Computed values

At the DFT (PBEsol) level, ordered In0.125Ga0.875P [R3m] shows a ΔH_f of -0.37 eV per atom.
According to r2SCAN+rVV10, SnReO4Cl [Pmn21] has an E_hull of 97 meV per atom, an E_coh per atom of 5.07 eV per atom, a crystal density of 5.57 g cm⁻³ and an energy of formation including the spin-orbit interaction of -1.597 eV per atom.
According to r2SCAN with spin–orbit coupling, conduction electrons in palladium dinitrate [P21/c] (remark: The electrons are so heavy that they may hop rather than move in bands, which the calculation assumes) has a Seebeck coefficient (1e+18 cm⁻³ doping, 300 K) of -804 uV/K, a Seebeck coefficient (1e+19 cm⁻³ doping, 300 K) of -606 uV/K, a Seebeck coefficient (1e+20 cm⁻³ doping, 300 K) of -407 uV/K and a Seebeck coefficient (1e+21 cm⁻³ doping, 300 K) of -205 uV/K.
At the DFT (r2SCAN) level, Ti2PtGa2 [P4/mbm] shows a V_zz(Ti) of -3.08 ×10²¹ V/m², a titanium electric field gradient (EFG) asymmetry parameter of 0.13, a modulus of the titanium nuclear quadrupole coupling e²Qq/h of 18.4 MHz, a highest nuclear quadrupole resonance frequency of titanium of 3.94 MHz, a V_zz(Ga) of 3.08 ×10²¹ V/m² and a gallium electric field gradient (EFG) asymmetry parameter of 0.37.
At the r2SCAN+rVV10 level, FrSc5Te8 [C2/m] shows a V_zz(Fr) of 17.6 ×10²¹ V/m² and a francium electric field gradient (EFG) asymmetry parameter of 0.36.
At the PBEsol with spin–orbit coupling level, WNiP [P-62m] shows a phonon energy ħω below which 50% of the resistivity ρ(77 K) arises of 15 meV.
According to DFT (r2SCAN), Y2Cu3 [Cmcm] has an ε″ (interband, 0.5 eV) of 104, an ε″ (interband, 0.75 eV) of 70, an ε″ (interband, 1 eV) of 51, an ε″ (interband, 1.25 eV) of 32, an ε″ (interband, 1.5 eV) of 18 and an ε″ (interband, 2 eV) of 8.6.
According to phonons alone in r2SCAN, at 300 K, ScB4 [P4/mbm] has an electronic mean free path ℓ at T = 300 K calculated with r²SCAN of 8.8 nm.
According to r2SCAN with HSE06 band edges, the Mg_Li defect in lithium triniobate [Cmcm] (growth conditions giving the lowest defect formation energy) (remark: further charges may be stable) has a defect formation energy at mid-gap of -0.64 eV.
According to RPA@r2SCAN, Hf2MoPt [Fm-3m] has a ΔH_f of -0.65 eV per atom.
According to DFT (r2SCAN), the (110) surface of antiperovskite Mn3PtN [Pm-3m] (top layer half a layer of Mn, then MnPtN) has a γ_surf of 1.67 J m-2.
According to HSEsol, Cs16Ag7In8RhCl48 [Fm-3m] (remark: the magnetic order is undecided) has a magnetic moment of 0.03 μB per atom.
According to DFT (PBEsol), Ga2S3 [Imm2] (+1% biaxial strain in the (001) plane, other dimensions held) has a wavenumber of the lowest-lying optical phonon at the Brillouin zone centre (negative if imaginary) of 77.09 cm^-1.
According to DFT (r2SCAN), Sr5PtC2S2 [Cmcm] has a mean atomic volume of 27.4 Å³/atom.
According to DFT (r2SCAN), RbScHBP2O9 [P-1] has a ΔH_f of -2.65 eV per atom.
At the r2SCAN with spin–orbit coupling level, valence-band holes in Ba2Nb2O7 [Cmc21] shows a Seebeck coefficient (1e+18 cm⁻³ doping, 900 K) of 786 uV/K, a Seebeck coefficient (1e+19 cm⁻³ doping, 900 K) of 587 uV/K, a Seebeck coefficient (1e+20 cm⁻³ doping, 900 K) of 388 uV/K and a Seebeck coefficient (1e+21 cm⁻³ doping, 900 K) of 184 uV/K.
At the DFT (r2SCAN) level, Ba4La2RuSbO12 [C2/m] shows a V_zz(La) of -2.79 ×10²¹ V/m², a lanthanum electric field gradient (EFG) asymmetry parameter of 0.66, a modulus of the lanthanum nuclear quadrupole coupling e²Qq/h of 13.9 MHz, a highest nuclear quadrupole resonance frequency of lanthanum of 2.84 MHz, a V_zz(Ru) of -0.48 ×10²¹ V/m² and a ruthenium electric field gradient (EFG) asymmetry parameter of 0.83.
According to r2SCAN+rVV10, SrSn2N2 [R-3m] has a mean atomic volume of 19.4 Å³/atom.
According to r2SCAN+rVV10, K2GeSe3 [C2/m] has a ΔH_f of -1.00 eV per atom.
At the SOGGA level, LaAu2Ga2 [I4/mmm] shows a mean atomic volume of 20.0 Å³/atom.
According to DFT (r2SCAN), the (210) surface of RbOs2O6 [Fd-3m] (ending in RbO2 over O and Os2O2) has a work function Φ of 5.11 eV.
According to DFT (r2SCAN), Cu3AsSe4 [I-42m] has a mean atomic volume of 21.4 Å³/atom.
At the DFT (r2SCAN) level, WAl5 [R32] (under uniaxial strain of +1.2% in the [1-100] direction) shows a wavenumber of the lowest-lying optical phonon at the Brillouin zone centre (negative if imaginary) of 157.5 cm^-1.
At the r2SCAN+rVV10 level, elemental phosphorus [P-3m1] shows a C11 of 182 GPa, a C12 of 21.0 GPa, a C13 of 7.0 GPa, a C33 of 18.6 GPa, a C44 of 9.4 GPa and a C14 of -1.2 GPa.